With HSE06 with spin–orbit coupling, we obtain for Ba2MgBiSb (space group Cmc21, #36) an intrinsic conductivity per unit relaxation time (σ/τ) at T = 600 K of 0.0012 ×10¹⁸ per Ω m s and an intrinsic conductivity per unit relaxation time (σ/τ) at T = 900 K of 0.031 ×10¹⁸ per Ω m s.
Calculations on InSe3 (space group P1, #1) with HSE06 with spin–orbit coupling yield a σ/τ in the direction of maximum conductivity at zero doping and T = 900 K of 0.0028 ×10¹⁸ per Ω m s, an undoped σ/τ along the second-best conducting axis at 900 K of 0.0016 ×10¹⁸ per Ω m s and a lowest principal conductivity over scattering time at 900 K without doping of 0.00094 ×10¹⁸ per Ω m s.
Calculations on FeAs4 (space group C2/m, #12) with r²SCAN with spin–orbit coupling (remark: The undoped crystal's own electrons and holes change the coefficient by 10 μV/K or more up to 10¹⁸ per cm³ at 300 K, up to 10¹⁹ at 600 K and up to 10²⁰ at 900 K, and the second set's often at heavier doping and lower temperature too. Those values hang on the gap, and on giving electrons and holes the same relaxation time. r2SCAN usually makes a gap too narrow. HSE06 gives these bands a gap of 0.66 eV) yield a lowest principal conductivity over scattering time at 300 K without doping of 0.0073 ×10¹⁸ per Ω m s, a lowest principal conductivity over scattering time at 600 K without doping of 0.20 ×10¹⁸ per Ω m s and a lowest principal conductivity over scattering time at 900 K without doping of 1.0 ×10¹⁸ per Ω m s.
With r²SCAN with spin–orbit coupling, we obtain for BeAs2 (space group P21/c, #14) (remark: The undoped crystal's own electrons and holes change the coefficient by 10 μV/K or more up to 10¹⁸ per cm³ at 900 K, and the second set's often at heavier doping and lower temperature too. Those values hang on the gap, and on giving electrons and holes the same relaxation time. r2SCAN usually makes a gap too narrow. HSE06 gives these bands a gap of 1.40 eV) a σ/τ in the direction of maximum conductivity at zero doping and T = 600 K of 0.0017 ×10¹⁸ per Ω m s, a σ/τ in the direction of maximum conductivity at zero doping and T = 900 K of 0.074 ×10¹⁸ per Ω m s, an undoped σ/τ along the second-best conducting axis at 600 K of 0.00045 ×10¹⁸ per Ω m s, an undoped σ/τ along the second-best conducting axis at 900 K of 0.019 ×10¹⁸ per Ω m s, a lowest principal conductivity over scattering time at 600 K without doping of 0.00014 ×10¹⁸ per Ω m s and a lowest principal conductivity over scattering time at 900 K without doping of 0.0066 ×10¹⁸ per Ω m s.
Calculations on hexagonal germanium selenide with r²SCAN with spin–orbit coupling (remark: The undoped crystal's own electrons and holes change the coefficient by 10 μV/K or more up to 10¹⁹ per cm³ at 300 K, up to 10²⁰ at 600 K and up to 10²⁰ at 900 K, and the second set's often at heavier doping and lower temperature too. Those values, of which some even have their sign reversed, hang on the gap, and on giving electrons and holes the same relaxation time. r2SCAN usually makes a gap too narrow. HSE06 gives these bands a gap of 0.21 eV) yield an intrinsic conductivity per unit relaxation time (σ/τ) at T = 300 K of 0.58 ×10¹⁸ per Ω m s, an intrinsic conductivity per unit relaxation time (σ/τ) at T = 600 K of 3.3 ×10¹⁸ per Ω m s and an intrinsic conductivity per unit relaxation time (σ/τ) at T = 900 K of 7.4 ×10¹⁸ per Ω m s.
Calculations on Cd4SeS3 (space group Pmn21, #31) with r²SCAN with spin–orbit coupling yield an intrinsic conductivity per unit relaxation time (σ/τ) at T = 900 K of 0.00061 ×10¹⁸ per Ω m s.
Calculations on AgHgSBr (space group Pmma, #51) with r²SCAN with spin–orbit coupling yield a σaa/τ at zero doping and T = 900 K of 0.00057 ×10¹⁸ per Ω m s, a b-axis electrical conductivity per relaxation time σ/τ of the undoped material at 900 K of 0.00040 ×10¹⁸ per Ω m s and an intrinsic σ/τ along c at 900 K of 0.00041 ×10¹⁸ per Ω m s.
With r²SCAN with spin–orbit coupling, we obtain for BiScTe3 (space group R3m, #160) (remark: The undoped crystal's own electrons and holes change the coefficient by 10 μV/K or more up to 10¹⁹ per cm³ at 300 K, up to 10¹⁹ at 600 K and up to 10²⁰ at 900 K, and the second set's often at heavier doping and lower temperature too. Those values hang on the gap, and on giving electrons and holes the same relaxation time. r2SCAN usually makes a gap too narrow. HSE06 gives these bands a gap of 0.02 eV) an intrinsic conductivity per unit relaxation time (σ/τ) at T = 300 K of 0.67 ×10¹⁸ per Ω m s, an intrinsic conductivity per unit relaxation time (σ/τ) at T = 600 K of 1.7 ×10¹⁸ per Ω m s and an intrinsic conductivity per unit relaxation time (σ/τ) at T = 900 K of 3.4 ×10¹⁸ per Ω m s.
Calculations on W3MoSe6S2 (space group P3m1, #156) with r²SCAN with spin–orbit coupling (remark: The undoped crystal's own electrons and holes change the coefficient by 10 μV/K or more up to 10¹⁸ per cm³ at 600 K and up to 10¹⁹ at 900 K, and the second set's often at heavier doping and lower temperature too. Those values, of which some even have their sign reversed, hang on the gap, and on giving electrons and holes the same relaxation time. r2SCAN usually makes a gap too narrow. HSE06 gives these bands a gap of 0.78 eV) yield an intrinsic conductivity per unit relaxation time (σ/τ) at T = 300 K of 4.5e-05 ×10¹⁸ per Ω m s, an intrinsic conductivity per unit relaxation time (σ/τ) at T = 600 K of 0.026 ×10¹⁸ per Ω m s and an intrinsic conductivity per unit relaxation time (σ/τ) at T = 900 K of 0.25 ×10¹⁸ per Ω m s.
Calculations on Mg2Ge2As3P (space group C2) with HSE06 with spin–orbit coupling yield a σ/τ in the direction of maximum conductivity at zero doping and T = 900 K of 8.9e-05 ×10¹⁸ per Ω m s, an undoped σ/τ along the second-best conducting axis at 900 K of 8.1e-05 ×10¹⁸ per Ω m s and a lowest principal conductivity over scattering time at 900 K without doping of 7.9e-05 ×10¹⁸ per Ω m s.
With r²SCAN with spin–orbit coupling, we obtain for La5GaTe8 (space group I-4) (remark: The undoped crystal's own electrons and holes change the coefficient by 10 μV/K or more up to 10¹⁸ per cm³ at 900 K, and the second set's often at heavier doping and lower temperature too. Those values hang on the gap, and on giving electrons and holes the same relaxation time. r2SCAN usually makes a gap too narrow. HSE06 gives these bands a gap of 1.38 eV) a σaa/τ at zero doping and T = 600 K of 0.00010 ×10¹⁸ per Ω m s, a σaa/τ at zero doping and T = 900 K of 0.0074 ×10¹⁸ per Ω m s, an intrinsic σ/τ along c at 600 K of 3.7e-05 ×10¹⁸ per Ω m s and an intrinsic σ/τ along c at 900 K of 0.0030 ×10¹⁸ per Ω m s.
With r²SCAN with spin–orbit coupling, we obtain for Zn2GeTe4 (space group I-42m) (remark: The undoped crystal's own electrons and holes change the coefficient by 10 μV/K or more up to 10¹⁸ per cm³ at 600 K and up to 10¹⁹ at 900 K, and the second set's often at heavier doping and lower temperature too. Those values hang on the gap, and on giving electrons and holes the same relaxation time. r2SCAN usually makes a gap too narrow. HSE06 gives these bands a gap of 0.88 eV) a σaa/τ at zero doping and T = 300 K of 8.6e-05 ×10¹⁸ per Ω m s, a σaa/τ at zero doping and T = 600 K of 0.033 ×10¹⁸ per Ω m s, a σaa/τ at zero doping and T = 900 K of 0.32 ×10¹⁸ per Ω m s, an intrinsic σ/τ along c at 300 K of 7.7e-05 ×10¹⁸ per Ω m s, an intrinsic σ/τ along c at 600 K of 0.028 ×10¹⁸ per Ω m s and an intrinsic σ/τ along c at 900 K of 0.27 ×10¹⁸ per Ω m s.
Calculations on α-lanthanum disulfide with HSE06 with spin–orbit coupling yield an intrinsic conductivity per unit relaxation time (σ/τ) at T = 900 K of 0.0022 ×10¹⁸ per Ω m s.
With HSE06 with spin–orbit coupling, we obtain for BaSr2Sb2 (space group P-3m1, #164) an intrinsic conductivity per unit relaxation time (σ/τ) at T = 900 K of 0.00053 ×10¹⁸ per Ω m s.
With HSE06 with spin–orbit coupling, we obtain for CsGa3 (space group I-4m2, #119) an intrinsic conductivity per unit relaxation time (σ/τ) at T = 300 K of 0.0013 ×10¹⁸ per Ω m s, an intrinsic conductivity per unit relaxation time (σ/τ) at T = 600 K of 0.25 ×10¹⁸ per Ω m s and an intrinsic conductivity per unit relaxation time (σ/τ) at T = 900 K of 1.7 ×10¹⁸ per Ω m s.
Calculations on SnTe2S6 (space group C2/m, #12) with HSE06 with spin–orbit coupling yield a σ/τ in the direction of maximum conductivity at zero doping and T = 600 K of 0.00034 ×10¹⁸ per Ω m s, a σ/τ in the direction of maximum conductivity at zero doping and T = 900 K of 0.023 ×10¹⁸ per Ω m s, an undoped σ/τ along the second-best conducting axis at 600 K of 0.00028 ×10¹⁸ per Ω m s, an undoped σ/τ along the second-best conducting axis at 900 K of 0.016 ×10¹⁸ per Ω m s, a lowest principal conductivity over scattering time at 600 K without doping of 4.4e-05 ×10¹⁸ per Ω m s and a lowest principal conductivity over scattering time at 900 K without doping of 0.0029 ×10¹⁸ per Ω m s.
With r²SCAN with spin–orbit coupling, we obtain for CaRh2O4 (space group Fd-3m) (remark: The undoped crystal's own electrons and holes change the coefficient by 10 μV/K or more up to 10¹⁸ per cm³ at 900 K, and the second set's often at heavier doping and lower temperature too. Those values hang on the gap, and on giving electrons and holes the same relaxation time. r2SCAN usually makes a gap too narrow. HSE06 gives these bands a gap of 3.12 eV) an intrinsic conductivity per unit relaxation time (σ/τ) at T = 900 K of 0.0013 ×10¹⁸ per Ω m s.
With r²SCAN with spin–orbit coupling, we obtain for Ba5Bi2O2 (space group C2/m, #12) (remark: The undoped crystal's own electrons and holes change the coefficient by 10 μV/K or more up to 10¹⁹ per cm³ at 900 K, and the second set's often at heavier doping and lower temperature too. Those values hang on the gap, and on giving electrons and holes the same relaxation time. r2SCAN usually makes a gap too narrow. HSE06 gives these bands a gap of 1.11 eV) a σ/τ in the direction of maximum conductivity at zero doping and T = 600 K of 0.0012 ×10¹⁸ per Ω m s, a σ/τ in the direction of maximum conductivity at zero doping and T = 900 K of 0.041 ×10¹⁸ per Ω m s, an undoped σ/τ along the second-best conducting axis at 600 K of 0.00082 ×10¹⁸ per Ω m s, an undoped σ/τ along the second-best conducting axis at 900 K of 0.034 ×10¹⁸ per Ω m s, a lowest principal conductivity over scattering time at 600 K without doping of 0.00031 ×10¹⁸ per Ω m s and a lowest principal conductivity over scattering time at 900 K without doping of 0.013 ×10¹⁸ per Ω m s.
With HSE06 with spin–orbit coupling, we obtain for Cu2SiSe3 (space group Cc, #9) an intrinsic conductivity per unit relaxation time (σ/τ) at T = 900 K of 0.0011 ×10¹⁸ per Ω m s.
Calculations on MgGeSb2 (space group I-42d) with HSE06 with spin–orbit coupling yield a σaa/τ at zero doping and T = 600 K of 0.00074 ×10¹⁸ per Ω m s, a σaa/τ at zero doping and T = 900 K of 0.029 ×10¹⁸ per Ω m s, an intrinsic σ/τ along c at 600 K of 0.00084 ×10¹⁸ per Ω m s and an intrinsic σ/τ along c at 900 K of 0.031 ×10¹⁸ per Ω m s.
Calculations on SrAu2SnSe4 (space group I222, #23) with HSE06 with spin–orbit coupling yield a σaa/τ at zero doping and T = 600 K of 1.3e-05 ×10¹⁸ per Ω m s, a σaa/τ at zero doping and T = 900 K of 0.0015 ×10¹⁸ per Ω m s, a b-axis electrical conductivity per relaxation time σ/τ of the undoped material at 600 K of 1.2e-05 ×10¹⁸ per Ω m s, a b-axis electrical conductivity per relaxation time σ/τ of the undoped material at 900 K of 0.0015 ×10¹⁸ per Ω m s, an intrinsic σ/τ along c at 600 K of 1.5e-05 ×10¹⁸ per Ω m s and an intrinsic σ/τ along c at 900 K of 0.0022 ×10¹⁸ per Ω m s.
With HSE06 with spin–orbit coupling, we obtain for molybdenum sulfide selenide (space group P-6m2, #187) a σaa/τ at zero doping and T = 600 K of 0.0013 ×10¹⁸ per Ω m s, a σaa/τ at zero doping and T = 900 K of 0.044 ×10¹⁸ per Ω m s, an intrinsic σ/τ along c at 600 K of 0.00012 ×10¹⁸ per Ω m s and an intrinsic σ/τ along c at 900 K of 0.0044 ×10¹⁸ per Ω m s.
With r²SCAN with spin–orbit coupling, we obtain for RbAu3Se2 (space group P-3m1, #164) a σaa/τ at zero doping and T = 900 K of 0.0017 ×10¹⁸ per Ω m s and an intrinsic σ/τ along c at 900 K of 0.00089 ×10¹⁸ per Ω m s.
Calculations on arsenopyrite-type FeAsSe with r²SCAN with spin–orbit coupling (remark: The undoped crystal's own electrons and holes change the coefficient by 10 μV/K or more up to 10¹⁹ per cm³ at 600 K and up to 10²⁰ at 900 K, and the second set's often at heavier doping and lower temperature too. Those values, of which some even have their sign reversed, hang on the gap, and on giving electrons and holes the same relaxation time. r2SCAN usually makes a gap too narrow) yield a lowest principal conductivity over scattering time at 300 K without doping of 5.1e-05 ×10¹⁸ per Ω m s, a lowest principal conductivity over scattering time at 600 K without doping of 0.035 ×10¹⁸ per Ω m s and a lowest principal conductivity over scattering time at 900 K without doping of 0.40 ×10¹⁸ per Ω m s.
With r²SCAN with spin–orbit coupling, we obtain for SrTa2N4 (space group Cmcm, #63) (remark: The undoped crystal's own electrons and holes change the coefficient by 10 μV/K or more up to 10¹⁸ per cm³ at 600 K and up to 10¹⁹ at 900 K, and the second set's often at heavier doping and lower temperature too. Those values, of which some even have their sign reversed, hang on the gap, and on giving electrons and holes the same relaxation time. r2SCAN usually makes a gap too narrow. HSE06 gives these bands a gap of 1.15 eV) an intrinsic conductivity per unit relaxation time (σ/τ) at T = 300 K of 1.2e-05 ×10¹⁸ per Ω m s, an intrinsic conductivity per unit relaxation time (σ/τ) at T = 600 K of 0.018 ×10¹⁸ per Ω m s and an intrinsic conductivity per unit relaxation time (σ/τ) at T = 900 K of 0.26 ×10¹⁸ per Ω m s.
With r²SCAN with spin–orbit coupling, we obtain for SiP2Se6 (space group R3, #146) (remark: The undoped crystal's own electrons and holes change the coefficient by 10 μV/K or more up to 10¹⁸ per cm³ at 900 K, and the second set's often at heavier doping and lower temperature too. Those values hang on the gap, and on giving electrons and holes the same relaxation time. r2SCAN usually makes a gap too narrow. HSE06 gives these bands a gap of 1.72 eV) a σaa/τ at zero doping and T = 900 K of 0.0046 ×10¹⁸ per Ω m s and an intrinsic σ/τ along c at 900 K of 0.0028 ×10¹⁸ per Ω m s.
With HSE06 with spin–orbit coupling, we obtain for Sb2TeS2 (space group R-3m, #166) a σaa/τ at zero doping and T = 600 K of 0.00070 ×10¹⁸ per Ω m s, a σaa/τ at zero doping and T = 900 K of 0.041 ×10¹⁸ per Ω m s, an intrinsic σ/τ along c at 600 K of 0.00028 ×10¹⁸ per Ω m s and an intrinsic σ/τ along c at 900 K of 0.017 ×10¹⁸ per Ω m s.
Calculations on CsAu3S2 (space group P-3m1) with r²SCAN with spin–orbit coupling yield a σaa/τ at zero doping and T = 900 K of 5.1e-05 ×10¹⁸ per Ω m s and an intrinsic σ/τ along c at 900 K of 2.5e-05 ×10¹⁸ per Ω m s.
Calculations on BaNi2P4 (space group Immm) with r²SCAN with spin–orbit coupling (remark: The undoped crystal's own electrons and holes change the coefficient by 10 μV/K or more up to 10²¹ per cm³ at 300 K, up to 10²¹ at 600 K and up to 10²¹ at 900 K, and the second set's often at heavier doping and lower temperature too. Those values hang on the overlap, and on giving electrons and holes the same relaxation time. r2SCAN can close a real gap. HSE06 gives these bands no gap) yield a σaa/τ at zero doping and T = 300 K of 200 ×10¹⁸ per Ω m s, a σaa/τ at zero doping and T = 600 K of 200 ×10¹⁸ per Ω m s, a σaa/τ at zero doping and T = 900 K of 200 ×10¹⁸ per Ω m s, a b-axis electrical conductivity per relaxation time σ/τ of the undoped material at 300 K of 350 ×10¹⁸ per Ω m s, a b-axis electrical conductivity per relaxation time σ/τ of the undoped material at 600 K of 340 ×10¹⁸ per Ω m s and a b-axis electrical conductivity per relaxation time σ/τ of the undoped material at 900 K of 340 ×10¹⁸ per Ω m s.
Calculations on La2PdS3 (space group C2/c, #15) with r²SCAN with spin–orbit coupling yield a σ/τ in the direction of maximum conductivity at zero doping and T = 900 K of 0.0057 ×10¹⁸ per Ω m s, an undoped σ/τ along the second-best conducting axis at 900 K of 0.0020 ×10¹⁸ per Ω m s and a lowest principal conductivity over scattering time at 900 K without doping of 0.0012 ×10¹⁸ per Ω m s.
With r²SCAN with spin–orbit coupling, we obtain for Y2ScIn3Te6 (space group C2/m, #12) (remark: The undoped crystal's own electrons and holes change the coefficient by 10 μV/K or more up to 10¹⁹ per cm³ at 300 K, up to 10¹⁹ at 600 K and up to 10²⁰ at 900 K, and the second set's often at heavier doping and lower temperature too. Those values, of which some even have their sign reversed, hang on the overlap, and on giving electrons and holes the same relaxation time. r2SCAN can close a real gap. HSE06 gives these bands no gap) a σ/τ in the direction of maximum conductivity at zero doping and T = 300 K of 7.5 ×10¹⁸ per Ω m s, a σ/τ in the direction of maximum conductivity at zero doping and T = 600 K of 11 ×10¹⁸ per Ω m s, a σ/τ in the direction of maximum conductivity at zero doping and T = 900 K of 14 ×10¹⁸ per Ω m s, an undoped σ/τ along the second-best conducting axis at 300 K of 7.2 ×10¹⁸ per Ω m s, an undoped σ/τ along the second-best conducting axis at 600 K of 9.8 ×10¹⁸ per Ω m s and an undoped σ/τ along the second-best conducting axis at 900 K of 13 ×10¹⁸ per Ω m s.
Calculations on Rh6Sn5B2 (space group P-62m, #189) with HSE06 with spin–orbit coupling yield a σaa/τ at zero doping and T = 300 K of 250 ×10¹⁸ per Ω m s, a σaa/τ at zero doping and T = 600 K of 250 ×10¹⁸ per Ω m s, a σaa/τ at zero doping and T = 900 K of 260 ×10¹⁸ per Ω m s, an intrinsic σ/τ along c at 300 K of 300 ×10¹⁸ per Ω m s, an intrinsic σ/τ along c at 600 K of 310 ×10¹⁸ per Ω m s and an intrinsic σ/τ along c at 900 K of 310 ×10¹⁸ per Ω m s.